Q: What does PET-OMAD-S (machine-learned potential) give for ZrAuGa2 (space group P4/mmm)?
A: The conventional cell volume is 68.32 Å³ and the number of atoms in the cell is 4.

Task: estimate the PBEsol result for KRbPt2O3 (space group R-3m).
Answer: conventional cell volume (hexagonal axes) 640.5 Å³ and number of atoms in the cell 21

Task: estimate the PBEsol result for InNaGeF$_{6}$ (space group P312, no. 149).
Answer: conventional cell volume 152.2 Å³, number of atoms in the cell 9 and volume per atom 16.91 Å³

Task: estimate the r2SCAN result for KAu4Sn6 (space group Fddd).
Answer: conventional cell volume (88 atoms) 2172 Å³

Task: estimate the r2SCAN+rVV10 result for hexagonal Li3P (space group P63/mmc).
Answer: conventional cell volume (Z = 2) 116.3 Å³

Q: What does PBE give for NbCa$_{3}$CAs$_{2}$ (space group P$\bar{6}$m2, no. 187)?
A: The conventional cell volume (7 atoms) is 161.3 Å³ and the volume per atom is 23.04 Å³.

Task: estimate the r2SCAN result for PuAgLiO$_{4}$ (space group Imma, no. 74).
Answer: conventional cell volume 379.7 Å³ and number of atoms in the cell 28

Task: estimate the r2SCAN+U result for Mg2Cr(PO4)2 (space group P21/c).
Answer: conventional cell volume (Z = 2) 293.8 Å³